Simulation summary

| Compound | Symmetry | Functional | Result |
|---|---|---|---|
| Ca3Ni2In7 | Cmmm | DFT (r2SCAN) | plasma frequency 3.89 eV; rms Fermi velocity 5.64 ×10⁵ m/s; resistivity times mean free path 19.8 ×10⁻¹⁶ Ω m²; lowest plasma frequency 3.06 eV; highest plasma frequency 4.25 eV; resistivity times mean free path along best axis 16.5 ×10⁻¹⁶ Ω m² |
| NbCo4Ni | F-43m | DFT (r2SCAN) | plasma frequency 3.63 eV; rms Fermi velocity 2.28 ×10⁵ m/s; resistivity times mean free path 9.82 ×10⁻¹⁶ Ω m²; spin polarisation of current 23 % |
| B2 RuHf | Pm-3m | DFT (r2SCAN) | plasma frequency 4.26 eV; rms Fermi velocity 8.34 ×10⁵ m/s; resistivity times mean free path 23.0 ×10⁻¹⁶ Ω m² |
| CuPd2O4 | Fd-3m | r2SCAN+U | plasma frequency 2.28 eV; rms Fermi velocity 2.39 ×10⁵ m/s; resistivity times mean free path 25.1 ×10⁻¹⁶ Ω m² |
| CrS2O8Br | C2/m | r2SCAN+U+rVV10 | plasma frequency 1.17 eV; rms Fermi velocity 1.69 ×10⁵ m/s; resistivity times mean free path 62.3 ×10⁻¹⁶ Ω m²; lowest plasma frequency 0.03 eV; highest plasma frequency 1.99 eV; resistivity times mean free path along best axis 21.4 ×10⁻¹⁶ Ω m² |
| PtPd4Ti | C2/m | DFT (r2SCAN) | plasma frequency 4.58 eV; rms Fermi velocity 4.41 ×10⁵ m/s; resistivity times mean free path 11.4 ×10⁻¹⁶ Ω m²; lowest plasma frequency 4.27 eV; highest plasma frequency 4.78 eV; resistivity times mean free path along best axis 10.6 ×10⁻¹⁶ Ω m² |
| ZnHf4P | I422 | DFT (r2SCAN) | plasma frequency 3.06 eV; rms Fermi velocity 2.83 ×10⁵ m/s; resistivity times mean free path 16.1 ×10⁻¹⁶ Ω m²; lowest plasma frequency 2.85 eV; highest plasma frequency 3.44 eV; resistivity times mean free path along best axis 13.9 ×10⁻¹⁶ Ω m² |
| Ag2MgCa3 | P4/mmm | DFT (r2SCAN) | plasma frequency 5.52 eV; rms Fermi velocity 6.29 ×10⁵ m/s; resistivity times mean free path 11.5 ×10⁻¹⁶ Ω m²; lowest plasma frequency 5.40 eV; highest plasma frequency 5.59 eV; resistivity times mean free path along best axis 11.2 ×10⁻¹⁶ Ω m² |
| In5Rh6Y | Cmmm | DFT (r2SCAN) | plasma frequency 3.57 eV; rms Fermi velocity 5.09 ×10⁵ m/s; resistivity times mean free path 21.6 ×10⁻¹⁶ Ω m²; lowest plasma frequency 3.35 eV; highest plasma frequency 3.72 eV; resistivity times mean free path along best axis 16.4 ×10⁻¹⁶ Ω m² |
| RuReV2 | P4/mmm | DFT (r2SCAN) | plasma frequency 5.27 eV; rms Fermi velocity 4.12 ×10⁵ m/s; resistivity times mean free path 8.10 ×10⁻¹⁶ Ω m²; lowest plasma frequency 4.88 eV; highest plasma frequency 5.45 eV; resistivity times mean free path along best axis 7.59 ×10⁻¹⁶ Ω m² |
| PtFe3 | Pmmm | DFT (r2SCAN) | plasma frequency 6.10 eV; rms Fermi velocity 5.81 ×10⁵ m/s; resistivity times mean free path 10.0 ×10⁻¹⁶ Ω m²; lowest plasma frequency 5.58 eV; highest plasma frequency 6.51 eV; resistivity times mean free path along best axis 8.77 ×10⁻¹⁶ Ω m² |
| Pd5MgS | P4/mmm | DFT (r2SCAN) | plasma frequency 3.22 eV; rms Fermi velocity 4.07 ×10⁵ m/s; resistivity times mean free path 22.2 ×10⁻¹⁶ Ω m²; lowest plasma frequency 2.97 eV; highest plasma frequency 3.67 eV; resistivity times mean free path along best axis 21.0 ×10⁻¹⁶ Ω m² |